Computed values

Task: estimate the r2SCAN+rVV10 shifted to the HSE06 gap result for C12H6N4O2S2 (P21/c).
Answer: onset of direct absorption at 1 per μm 2.76 eV, calculated onset above band gap 0.00 eV, onset of direct absorption at 10 per μm 2.77 eV, direct absorption at 589 nm 0.00 per μm and efficiency of an ideal solar cell 0.5 μm thick by direct absorption 7.7 %

Q: What does r2SCAN+U+rVV10 shifted to the HSE06 gap give for monoclinic C₅H₁₁MnNO₆ (Cc)?
A: The onset of direct absorption at 1 per μm is 5.25 eV, the calculated onset above band gap is 0.29 eV, the onset of direct absorption at 10 per μm is 6.70 eV, the direct absorption at 589 nm is 0.00 per μm and the efficiency of an ideal solar cell 0.5 μm thick by direct absorption is 0.0 %.